{"formula": "Cl4 Na2 Zn1", "sg": "Pnma, No. 62", "case": "(110) surface, terminated by 2 Cl over ZnCl, from the bulk band edges", "xc": "r2SCAN", "surface EA [eV]": 3.0}
{"formula": "Ir1 La2 Si2", "sg": "C2/m, No. 12", "case": "Ir-193 Moessbauer spectrometry", "xc": "r2SCAN", "isomer shift (IS) at the Ir site relative to Ir metal [mm/s]": 1.07}
{"formula": "VNiPt2", "sg": "I4/mmm", "xc": "r2SCAN", "ωp [eV]": 3.93, "Fermi velocity vF (rms) [×10⁵ m/s]": 3.17, "figure of merit ρ0λ [×10⁻¹⁶ Ω m²]": 11.3, "lowest Drude plasma frequency [eV]": 3.43, "ħω_p (max) [eV]": 4.16, "product of resistivity and electron mean free path along the most favourable axis [×10⁻¹⁶ Ω m²]": 10.1}
{"formula": "tetragonal CuInSe₂(101)/tetragonal AgGaSe₂(101) interface", "xc": "r2SCAN+rVV10 with HSE06 band edges", "remark": "not checked against measurements", "hole barrier from CuInSe₂ into AgGaSe₂ [eV]": 0.34, "electron barrier from AgGaSe₂ into CuInSe₂ [eV]": -0.31}
{"formula": "Ag1 F11 V2", "sg": "I4/mcm, No. 140", "xc": "HSE06", "calculated energy band gap [eV]": 2.8}
{"formula": "Ba5CaMg6", "sg": "Immm", "xc": "r2SCAN", "formation energy per atom [eV per atom]": 0.0}
{"formula": "O14 P4 Rb1 Ru2", "sg": "P1̄, No. 2", "xc": "r2SCAN", "Rb 4p orbital occupancy per atom": 6.0, "mean energy of the filled rubidium 4p states measured from the valence band edge [eV]": -9.87, "Ru 4d orbital occupancy per atom": 6.0, "mean energy of the filled ruthenium 4d states measured from the valence band edge [eV]": -3.15, "P 3p orbital occupancy per atom": 1.0, "mean energy of the filled phosphorus 3p states measured from the valence band edge [eV]": -7.23}
{"formula": "β-GaS", "sg": "P63/mmc", "case": "at 300 K", "xc": "r2SCAN+rVV10", "phonon frequency at which cumulative κ_lat reaches 50% of the total [1/cm]": 70, "phonon frequency at which cumulative κ_lat reaches 90% of the total [1/cm]": 130}